* PbSnSSe (R-3m): r2SCAN cell volume V (hexagonal axes) 646.8 Å³, number of formula units Z 6, volume per atom 26.95 Å³
* Hf2MoCd (P4/mmm): LDA cell volume V 74.39 Å³, number of atoms in the cell 4
* Hf2S3Se (R3m): rVV10 cell volume V (hexagonal axes) 837.5 Å³, number of formula units Z 6, volume per atom 23.26 Å³
* zirconium(I) bromide (ZrBr) (Pnma): PBE cell volume V (8 atoms) 181.5 Å³, volume per atom 22.69 Å³